* SrLaScO₄ (#36), electrons in the conduction band: r2SCAN with spin–orbit coupling Seebeck coefficient (1e+18 cm⁻³ doping, 300 K) -529 uV/K, Seebeck coefficient (1e+19 cm⁻³ doping, 300 K) -334 uV/K, Seebeck coefficient (1e+20 cm⁻³ doping, 300 K) -160 uV/K, Seebeck coefficient (1e+21 cm⁻³ doping, 300 K) -35 uV/K
* MgNi₂Al (#225): SG4 mean density of states in a window of roughly ±0.2 eV centred on EF 0.569 states/eV per atom, Fermi velocity averaged over the Fermi surface 5.576 10⁵ m/s
* Ag₂BeSiTe₄ (#82): r2SCAN and r2SCAN+rVV10 static dielectric constant 10.6
* CaLa₂TiO₆ (#14), at 300 K: DFT-r2SCAN median mean free path of heat carriers 40 nm, median vg (heat carriers) 3.1 km/s, median lifetime of heat-carrying phonons 11 ps
* BaSbAsO₆ (#149), at 16 GPa: DFT (LDA) (remark: without LO-TO splitting) top zone-centre optical mode 761 cm⁻¹
* Sr₅Sn₃F (#140): DFT-r2SCAN (ρλ)_max (worst transport axis) 119 ×10⁻¹⁶ Ω m², transport spin polarization -59 %
* C₃H₅N₅O₂ (#15): r2SCAN+rVV10 energy separation between the two highest valence bands 0.00 eV
* Nb₃AlC₂ (#194): DFT-r2SCAN average interband dielectric loss factor ε″ over the 800–2500 nm band 31
* SnGe₂Se₃ (#156): r2SCAN+rVV10 number of 4p electrons per selenium atom in filled states 4.4, mean energy of the filled selenium 4p states measured from the valence band edge -3.58 eV
* Sn₂S₃Te, substitutional P impurity at the S site (P_S) (site 2 of 3) in a sheet, 1 in 18: DFT-PBEsol (remark: doubtful) vacuum work function 5.31 eV
* Cd₅S₃Se₂ (#71), +2.25% shear strain between [001] and [100]: DFT-PBEsol mean density of states in a window of roughly ±0.2 eV centred on EF 0.201 states/eV per atom, strain energy per atom 1.437 meV/atom, τ 0.994 GPa
* SrP₃ (#12), substitutional Si impurity at the P site (Si_P), site 4i at 0.42 0 0.13, in the growth that favours it most: r2SCAN with HSE06 band edges formation energy E_f of the defect with charge 0 for a Fermi level at the top of the valence band 1.28 eV, formation energy E_f of the defect with charge -1 for a Fermi level at the top of the valence band 1.31 eV
* α-ZrI₂, nanosheet, 2 layers: HSE06+D3 cleavage energy 0.19 J m⁻²
* I4₁/amd ZrSiO₄(100) on P6₃mc CdBr₂(0001) [4H polytype]: r2SCAN+rVV10 interface separation energy 0.26 J m⁻², minimum interfacial distance 3.18 angstrom, interfacial dipole 0.11 eV
* La₃YIn₂ (#26): DFT-r2SCAN number of 5s electrons per indium atom in filled states 1.2, occupied In 5s band center relative to the Fermi level -5.34 eV, number of 5p electrons per indium atom in filled states 2.2, occupied In 5p band center relative to the Fermi level -1.35 eV
* In₃AlSb₄ (#215), Sb-on-Al antisite (Sb_Al): r2SCAN+rVV10 with HSE06 band edges emission FWHM at 300 K for electron capture in charge state +2 0.18 eV
* Sr₂Cu₃ZnSn₄ (#115): DFT-r2SCAN spectral width of the indefinite-permittivity range 0.00 eV, average interband dielectric loss factor ε″ over the 800–2500 nm band 22
* WNi₄Cu (#216): DFT-PBEsol lowest zone-center optical phonon frequency (negative if imaginary) -30.19 cm⁻¹
* pyrite-type PdAs₂: DFT-r2SCAN (remark: without LO-TO splitting) top zone-centre optical mode 267 cm⁻¹
* YCuIn (#194): DFT-PBEsol lowest zone-center optical phonon frequency (negative if imaginary) 33.06 cm⁻¹
* YCu₂InO₄ (#164), p-type carriers: r2SCAN with spin–orbit coupling (remark: The undoped crystal's own electrons and holes change the coefficient by 10 μV/K or more up to 10¹⁸ per cm³ at 600 K and up to 10¹⁹ at 900 K, and the second set's often at heavier doping and lower temperature too. Those values, of which some even have their sign reversed, hang on the gap, and on giving electrons and holes the same relaxation time. r2SCAN usually makes a gap too narrow. HSE06 gives these bands a gap of 1.89 eV) peak relaxation-time-normalized power factor at 300 K 40 ×10¹⁰ W/(m K² s), peak relaxation-time-normalized power factor at 600 K 60 ×10¹⁰ W/(m K² s), peak relaxation-time-normalized power factor at 900 K 66 ×10¹⁰ W/(m K² s)
* CsVP2S7 (C2): DFT-r2SCAN electron effective mass me* at 4° from a 4.1 m₀, electron effective mass me* along the b direction 21 m₀
* TaZr₄Zn₃ (#123): DFT-PBEsol density ρ 8.367 g/cm³, average nearest-neighbor distance ⟨dNN⟩ 2.875 angstrom, cell length a 3.344 angstrom, lattice parameter c 13.17 angstrom, avg. NN distance at the Ta site (12 neighbors) 3.052 angstrom
* amorphous SiN (atomic ratio Si:N = 45:55, mass density 2.714 g cm⁻³): DFT-r2SCAN (remark: a learned potential made the glass) static dielectric constant ε0 8.28
* YPt2B2C (I4/mmm): DFT-r2SCAN bulk modulus B0 216 GPa
* Ca4GeS5 (I4): DFT-r2SCAN elastic shear modulus 36.9 GPa, E-modulus 91.1 GPa, transverse contraction ratio 0.24, density ρ 2.86 g/cm³, bulk modulus B 57.4 GPa, A^U 0.62
* RbAgMgSe₂ (#67): r2SCAN+rVV10 average Bader volume of Rb 29.3 Å³, average Bader volume of Ag 24.9 Å³, average Bader volume of Mg 6.4 Å³, average Bader volume of Se 39.5 Å³
* Zr2RuIn (P4/mmm), at 4 GPa: DFT-HSE06 lowest zone-center optical phonon frequency (negative if imaginary) 72.61 cm⁻¹
* Hf2Ni2AlBi (I-42d): DFT-r2SCAN ν of the strongest IR band 212 cm⁻¹, IR intensity of the most intense mode 391 km/mol, total infrared absorption intensity 1758 km/mol, largest ωLO among the polar modes 315 cm⁻¹
* TiTe4 (P4/mcc): DFT-r2SCAN (1/ρ)(dρ/dT) at 300 K 0.35 % per K, 77 K resistivity 19 uOhm cm, 8 nm wire resistivity at 300 K along the best of three axes 170 uOhm cm, 300 K current-weighted mean free path of conduction electrons 6.4 nm, Drude momentum relaxation time at 300 K 13 fs, electronic part of the thermal conductivity at 300 K derived from the electrical resistivity via the W–F law 7.6 W/m-K
* wurtzite GaN (P63mc), As on N's site next to a vacancy of N: DFT-HSE06 (remark: shallow levels aren't counted) highest thermodynamically stable charge state 3 e, min. stable charge state -1 e
* Ba₂InSnTe₅ (#36): r2SCAN+rVV10 Ba 5d PDOS at EF (states/eV/Ba atom) 0.080, In 5s PDOS at EF (states/eV/In atom) 0.041, In 5p PDOS at EF (states/eV/In atom) 0.055, Sn 5s PDOS at EF (states/eV/Sn atom) 0.52, Sn 5p PDOS at EF (states/eV/Sn atom) 0.13, Te 5s PDOS at EF (states/eV/Te atom) 0.005